We ran HSE03 on BaTeSe₂ [P4mm, #99] ((001)-plane biaxial strain: +2%, cell clamped out of plane) and found that its mean Fermi velocity is 4.271 10⁵ m/s.
When α-tantalum hemicarbide is calculated with DFT (LDA) (remark: doubtful), the mean Fermi velocity is 3.998 10⁵ m/s.
We ran hybrid DFT (HSE06) on ZrTiAgIn [P4mm] (on the lattice of ZrTiCuIn) (remark: doubtful) and found that its mean Fermi velocity is 3.703 10⁵ m/s.
When Al₂ZnZr [P4/mmm, #123] is calculated with hybrid DFT (HSE06) (remark: doubtful), the mean Fermi velocity is 9.795 10⁵ m/s.
When CuAgZn [I4mm, #107] is calculated with hybrid DFT (HSE06) (remark: doubtful), the mean Fermi velocity is 13.39 10⁵ m/s.
We ran MS2 on In₂NAs [R3m, #160] (cell parameters taken from In₂NSb) (remark: doubtful) and found that its mean Fermi velocity is 3.333 10⁵ m/s.
We ran DFT-PBEsol on GaZn₂Pt [P4/mmm, #123] (remark: doubtful) and found that its mean Fermi velocity is 9.744 10⁵ m/s.
We ran HISS on SnPdScMg [F4̄3m, #216] (remark: doubtful) and found that its mean Fermi velocity is 6.455 10⁵ m/s.
When ordered Ta₀.₅Nb₀.₅N [P3̄m1, #164] (+1.5% equibiaxial strain in (112̄0)) is calculated with MS-B86bl (remark: doubtful), the mean Fermi velocity is 4.647 10⁵ m/s.
We ran DFT (r2SCAN) on SnHf₂ [I4/mmm, #139] (+1.5% equibiaxial strain in (001)) and found that its mean Fermi velocity is 3.563 10⁵ m/s, its energy relative to the unstrained cell is 6.596 meV/atom and its mean in-plane stress, positive in tension is 3.161 GPa.
When GaPt₂Mg [P4/mmm, #123] is calculated with OFR2 (remark: doubtful), the mean Fermi velocity is 10.18 10⁵ m/s.
We ran AM05 on hcp tin (remark: doubtful) and found that its mean Fermi velocity is 13.08 10⁵ m/s.
We ran hybrid DFT (HSE06) on RuLa₂Se [R3̄m, #166] (remark: doubtful) and found that its mean Fermi velocity is 1.881 10⁵ m/s.
When B1 cerium mononitride is calculated with DFT (r2SCAN), the mean Fermi velocity is 2.323 10⁵ m/s.
When L12 AuPd₃ [Pm3̄m, #221] is calculated with hybrid DFT (HSE06) (remark: doubtful), the mean Fermi velocity is 3.663 10⁵ m/s.
We ran DFT-PBEsol on divanadium carbide [P3̄m1, #164] (remark: doubtful) and found that its mean Fermi velocity is 2.107 10⁵ m/s.
We ran optB88-vdW on AgPd₃ [Pm3̄m, #221] (remark: doubtful) and found that its mean Fermi velocity is 2.946 10⁵ m/s.
When AgIn2Sn [Cm] is calculated with DFT-PBEsol, the mean Fermi velocity is 9.456 10⁵ m/s, the Drude plasma energy (mean over directions) is 8.497 eV and the resistivity times mean free path, ρλ (mean over directions) is 8.466 10⁻¹⁶ Ω m².
When YLa₂Al [I4̄m2, #119] is calculated with DFT (r2SCAN), the mean Fermi velocity is 2.766 10⁵ m/s, the Drude plasma energy (mean over directions) is 3.365 eV, the Drude plasma energy (in the basal plane) is 3.423 eV, the Drude plasma energy (along c) is 3.247 eV, the resistivity times mean free path, ρλ (mean over directions) is 14.05 10⁻¹⁶ Ω m² and the resistivity times mean free path, ρλ (in the basal plane) is 13.90 10⁻¹⁶ Ω m².
We ran BLYP on Ni₂GeSb [P6̄m2, #187] and found that its mean Fermi velocity is 5.295 10⁵ m/s.
When CdAu₃ [Pm3̄m, #221] is calculated with hybrid DFT (HSE06) (remark: doubtful), the mean Fermi velocity is 12.17 10⁵ m/s.